GeN4SiZn2 (space group I-4, no. 82), Si vacancy by r2SCAN with HSE06 band edges (remark: further charges may be stable) => E(-4/-3) - E_VBM 3.74 eV, E_CBM - E(-4/-3) 0.27 eV
orthorhombic copper zinc silicon selenide, N substitutional on Se, Wyckoff position 2a (0, 0.68, 0.35) by DD-RSH-CAM (remark: further charges may be stable) => E(-1/0) - E_VBM 0.99 eV, E_CBM - E(-1/0) 1.39 eV
erbium trihydride (space group P-3c1, no. 165) by HSE06 => intrinsic thermopower at 300 K with a scattering rate proportional to the density of states 86 μV K⁻¹, intrinsic thermopower at 600 K with a scattering rate proportional to the density of states 59 μV K⁻¹, intrinsic thermopower at 900 K with a scattering rate proportional to the density of states 50 μV K⁻¹
Cu2Ga2Sr (space group P4/nmm, no. 129) by r²SCAN => E_form -0.31 eV atom⁻¹
C9H10CeNO12 (space group P-1, no. 2) by HSE06 => calculated Eg 2.51 eV
rhombohedral double perovskite Ba2BiO6Sb by r²SCAN => pressure dependence ∂νi/∂P of the highest-frequency vibration 7.3 cm-1/GPa, −∂ln ν/∂ln V for the topmost phonon mode 1.41, minimum mode Grüneisen parameter for frequencies at or above 50 cm-1 0.52, bulk modulus B 132 GPa
CrSb3(PO4)6 (space group R3) by r2SCAN+U => electron effective mass in the ab plane 0.78 mₑ, me* along c 0.74 mₑ
Cd3Se3Te2Zn2 (space group Cm, no. 8) by r²SCAN => E_form -0.68 eV atom⁻¹
yttrium orthoaluminate (space group P2_1/m, no. 11) by TASK => conduction-band effective mass 0.56 mₑ
MgTe2Zn (space group P3m1, no. 156), electron carriers by HSE06 + spin-orbit coupling => largest ratio of power factor to scattering time at 300 K 1.6 ×10¹⁰ W/(m K² s), largest ratio of power factor to scattering time at 600 K 5.2 ×10¹⁰ W/(m K² s), largest ratio of power factor to scattering time at 900 K 18 ×10¹⁰ W/(m K² s)
MgY5Zn4 (space group P4/mmm, no. 123) by r²SCAN => N(EF) 0.97 per eV per atom
BaAuSeF (space group Cmme) by r2SCAN + spin-orbit coupling => intrinsic thermopower at 900 K with a scattering rate proportional to the density of states 293 μV K⁻¹
RuCoNi2Si8 (space group R-3m) by HSE06 => DOS near EF (about ±0.4 eV) 0.208 states/eV per atom
K2O6TeTi (space group R3, no. 146) by r²SCAN => energy above the ground-state hull 0.0 meV/atom, E_coh 4.69 eV atom⁻¹, mass density 3.94 g/cm3, formation energy per atom including spin-orbit coupling -2.110 eV atom⁻¹
FIrS (space group P3m1, no. 156), positive charge carriers (holes) by r2SCAN + spin-orbit coupling (remark: The undoped crystal's own electrons and holes change the coefficient by 10 μV/K or more up to 10¹⁸ per cm³ at 900 K, and the second set's often at heavier doping and lower temperature too. Those values hang on the gap, and on giving electrons and holes the same relaxation time. r2SCAN usually makes a gap too narrow. HSE06 gives these bands a gap of 1.90 eV) => largest ratio of power factor to scattering time at 300 K 5.0 ×10¹⁰ W/(m K² s), largest ratio of power factor to scattering time at 600 K 14 ×10¹⁰ W/(m K² s), largest ratio of power factor to scattering time at 900 K 26 ×10¹⁰ W/(m K² s)
Cm2TeI2 (space group R-3m, no. 166) by r2SCAN+rVV10 => N(EF) 0.38 per eV per atom
PtRhSi2Y (space group Cmme, no. 67), Lu substitutional on Y, 1/6 substitution by PET-OMAD-S (machine-learned potential) => energy of substitution 0.54 eV
NO3Sc3 (space group P2_1/m, no. 11) by r²SCAN => E_form -3.29 eV atom⁻¹
PPd2SnSr (space group I4mm, no. 107), +1.2% isotropic strain within the (001) plane by r²SCAN => volume per atom 20.8 Å3/atom
Ba2LaB18 (space group P4/mmm), (100) surface, ending in Ba2La over 3 B by r²SCAN => WF 1.70 eV
LaY3 (space group Cmcm, no. 63) by r²SCAN => plasma energy ħω_p 2.35 eV, rms band velocity at the Fermi level 2.71 ×10⁵ m/s, product of resistivity and mean free path 25.8 ×10⁻¹⁶ Ω m², smallest intraband plasma frequency 1.91 eV, ωp,max 3.01 eV, ρ × λ (best axis) 16.6 ×10⁻¹⁶ Ω m²
Cu2MoS4 (space group P-42m), Mg on Cu's site, in the growth that favours it most by r2SCAN+rVV10 with HSE06 band edges (remark: further charges may be stable) => formation energy at the VBM for charge state +1 1.21 eV, formation energy at the VBM for charge state 0 2.10 eV
MgO6PtTa (space group P4_2nm, no. 102) by r²SCAN => mass density 8.21 g/cm3
chalcopyrite AsGa2Sb, 600 K by r2SCAN+rVV10 => phonon frequency below which 50% of the heat is carried 45 cm⁻¹, phonon frequency below which 90% of the heat is carried 109 cm⁻¹
V4GaSn (space group P4/mmm) by r²SCAN => average partial charge on vanadium by Bader partitioning 0.37 e, average partial charge on gallium by Bader partitioning -0.74 e, average partial charge on tin by Bader partitioning -0.72 e
Ga3NiZr2 (space group Cm, no. 8) by r²SCAN => 450 nm reflectance 48 %, 550 nm reflectance 47 %, 633 nm reflectance 47 %, 650 nm reflectance 48 %
InIrO8Sc2 (space group Cmmm, no. 65) by r²SCAN => D(EF) with spin-orbit interaction 0.22 per eV per atom
Hf2ReRh (space group Fm-3m) by r²SCAN => volume per atom 17.2 Å3/atom
NbSr on amorphous Al2O3 by r2SCAN with HSE06 band edges (remark: a learned potential made the glass; doubtful) => ΦBp 5.08 eV
SrAu2Ga2 (space group P4/nmm) by r²SCAN => PDOS(EF) of strontium 4d orbitals per eV per atom of Sr 0.49, PDOS(EF) of gold 5d orbitals per eV per atom of Au 0.098, PDOS(EF) of gallium 4s orbitals per eV per atom of Ga 0.053, PDOS(EF) of gallium 4p orbitals per eV per atom of Ga 0.53
AuBiNa2 (space group Cmcm, no. 63), positive charge carriers (holes) by HSE06 + spin-orbit coupling => Seebeck coefficient S at T = 900 K and doping concentration 1e+18 cm⁻³ -15 μV K⁻¹, Seebeck coefficient S at T = 900 K and doping concentration 1e+19 cm⁻³ 160 μV K⁻¹, Seebeck coefficient S at T = 900 K and doping concentration 1e+20 cm⁻³ 254 μV K⁻¹, Seebeck coefficient S at T = 900 K and doping concentration 1e+21 cm⁻³ 113 μV K⁻¹
Ag2F8Zn3 (space group C2/m, no. 12), Zn interstitial by r2SCAN with HSE06 band edges (remark: further charges may be stable) => E(0/+2) - E_VBM 2.69 eV